{"compound": "PaOCl", "space_group": "C2/m", "method": "r2SCAN+rVV10", "mean Pa Bader volume [Å³]": 20.3, "mean O Bader volume [Å³]": 11.4, "mean Cl Bader volume [Å³]": 30.0}